Simulation summary

[r²SCAN+rVV10] Br5NaPbRb2 (space group Cmc21): average partial charge on rubidium by Bader partitioning = 0.85 e, average partial charge on sodium by Bader partitioning = 0.86 e, average partial charge on lead by Bader partitioning = 1.20 e, average partial charge on bromine by Bader partitioning = -0.75 e
[r²SCAN+rVV10] KMnNpSe3 (space group P21/m): average partial charge on potassium by Bader partitioning = 0.82 e, average partial charge on manganese by Bader partitioning = 0.98 e, average partial charge on neptunium by Bader partitioning = 1.78 e, average partial charge on selenium by Bader partitioning = -1.20 e